Calculated properties

r²SCAN with spin–orbit coupling predicts that electrons in Sr3Ga2P4 in C2/c has a maximum power factor per unit relaxation time (PF/τ) for Seebeck magnitudes ≥ 100 μV/K at 300 K of 16 ×10¹⁰ W/(m K² s).

the Bethe-Salpeter equation (on r²SCAN's bands) gives orthorhombic GeBrF3 in Cmc21 a BSE binding energy of the lowest singlet exciton of 2.833 eV, an energy of the lowest singlet exciton relative to the lowest triplet of 601.7 meV, a total oscillator strength per unit volume of the lowest-energy bright exciton of 0.12 per nm³, a splitting between the lowest singlet and the first non-dark singlet of 0.000 meV and an energy separation from S1 to the first bright excitonic state of 9 meV.

r²SCAN predicts that tetragonal La2ScRh4Ga3 in P-4m2 has a La 5d partial density of states at the Fermi level per eV per La atom of 0.77, a La 4f partial density of states at the Fermi level per eV per La atom of 0.080, a Sc 3d partial density of states at the Fermi level per eV per Sc atom of 0.85, a Rh 4d partial density of states at the Fermi level per eV per Rh atom of 0.36, a Ga 4s partial density of states at the Fermi level per eV per Ga atom of 0.056 and a Ga 4p partial density of states at the Fermi level per eV per Ga atom of 0.47.

PBEsol with spin–orbit coupling predicts that Sc5Bi4Te in I4/m has a plasma energy ħω_p along a of 3.1 eV and a c-axis plasma frequency of 3.1 eV.

r²SCAN predicts that monoclinic Sr3Pd2Al in P21/c has a ΔHf of -0.51 eV/atom.

r²SCAN gives Sr2TiO4 in P21/c a conduction-band Fröhlich electron–phonon coupling constant of 3.60, a stabilisation energy of the electron polaron of 195 meV, an αh of 7.19 and a mean energy of the longitudinal polar phonons of 51 meV.

WC predicts that trigonal MgLaNi2Sb2 in P-3m1 has a volume of 20.0 Å^3/atom.

BLYP gives the (100) surface of BaAgSi in Immm (4.5 Å film) (remark: doubtful) a DOS near EF (about ±0.2 eV) of 0.563 states/eV per atom.

r²SCAN with the coupling to phonons predicts that Y3Ge5 in P-62c has a linear specific heat coefficient at the r2SCAN level of 4.92 mJ/(mol K²).

r²SCAN predicts that amorphous 53.2ZnO·15.6In2O3·31.2SnO2 (remark: a learned potential made the glass) has a static relative permittivity εr of 16.0.

r²SCAN with HSE06 band edges predicts that an O substitutional on N (O(N)) in monoclinic GaAl3N4 in Pm (lattice site 1a (0.88 0 0.34), growth environment most favourable for its incorporation) has a formation energy in the +1 charge state with the Fermi level at the valence band maximum of -2.02 eV and a formation energy in the -1 charge state with the Fermi level at the valence band maximum of 6.75 eV.

r²SCAN+rVV10 shifted to the HSE06 gap gives trigonal BaSrAg2Sb2 in P-3m1 a calculated absorption edge offset above Eg of 0.63 eV, a threshold energy for direct absorption of 10 per micrometer of 1.87 eV, an absorption coefficient at 589 nm from direct transitions of 22 per μm and an ideal solar conversion efficiency of a 0.5 micron thick PV cell without phonon-assisted absorption of 7.8 %.